DFT results

vdW-DF2 run on Ca2PdCuAl4 (Amm2), (010) slab, film thickness 8.3 Å (remark: doubtful: it includes the strain energy of another functional's geometry) finished: surface energy γ = 0.91 J m-2